First-principles data

r²SCAN+rVV10 gives β-Si3N4 (P63/m) a conventional cell volume (Z = 2) of 145.0 Å³ and a volume per atom of 10.36 Å³.

GGA-PBEsol gives MnPd (P4/mmm) a conventional cell volume of 28.39 Å³, a number of formula units Z of 1 and a volume per atom of 14.20 Å³.

r²SCAN gives LiS$_2$Sm (I4$_1$/amd, #141) a conventional cell volume of 349.3 Å³ and a number of formula units Z of 4.

r²SCAN predicts that Ga7N2P5 (I-4m2) has a conventional cell volume of 487.1 Å³, a number of atoms in the cell of 28 and a volume per atom of 17.40 Å³.

PET-OMat-S (machine-learned potential) gives A-site-ordered perovskite BaCo$_2$LaO$_6$ (P4/mmm, #123) a conventional cell volume of 120.5 Å³ and a number of atoms in the cell of 10.

r²SCAN+rVV10 predicts that copper aluminate spinel has a conventional cell volume (Z = 8) of 518.6 Å³ and a volume per atom of 9.260 Å³.

LDA gives Br$_2$ClF$_4$IRb$_4$ (Amm2, #38) a conventional cell volume (Z = 2) of 591.6 Å³.

N12 predicts that ordered HgSe$_{0.125}$Te$_{0.875}$ (P-42m, #111) has a conventional cell volume (16 atoms) of 554.3 Å³.